Simulation summary

MgZn2O3 in #119, ε_biax = -0.75% in the (110) plane / PET-MAD-S 1.6 (machine-learned potential) / mean atomic volume: 11.8 A^3/atom
Cu2Zn3(SO4)2(OH)6·4H2O in #2 / DFT-r2SCAN / bulk modulus divided by modulus of rigidity: 2.40 / longitudinal sound velocity v_L: 4.58 km s⁻¹ / transverse acoustic velocity: 2.37 km s⁻¹ / average speed of sound: 2.65 km s⁻¹ / Debye temperature: 377 K / minimum lattice thermal conductivity: 1.2 W m⁻¹ K⁻¹
Hf4GaC2Sb in P-6m2 / DFT-r2SCAN / barycentre of the filled part of the C 2p band referenced to the Fermi energy: -3.73 eV / n(Sb 5s) per atom summed over filled states: 1.5 / barycentre of the filled part of the Sb 5s band referenced to the Fermi energy: -10.23 eV / n(Sb 5p) per atom summed over filled states: 3.4 / barycentre of the filled part of the Sb 5p band referenced to the Fermi energy: -3.94 eV
CdAlSbSe in #160 / r²SCAN with spin–orbit coupling (remark: The undoped crystal's own electrons and holes change the coefficient by 10 μV/K or more up to 10¹⁸ per cm³ at 900 K, and the second set's often at heavier doping and lower temperature too. Those values hang on the gap, and on giving electrons and holes the same relaxation time. r2SCAN usually makes a gap too narrow. HSE06 gives these bands a gap of 1.06 eV) / σ_aa/τ at zero doping and T = 600 K: 0.0018 ×10¹⁸ per Ω m s / σ_aa/τ at zero doping and T = 900 K: 0.037 ×10¹⁸ per Ω m s / σ_c/τ (undoped, 600 K): 0.0017 ×10¹⁸ per Ω m s / σ_c/τ (undoped, 900 K): 0.035 ×10¹⁸ per Ω m s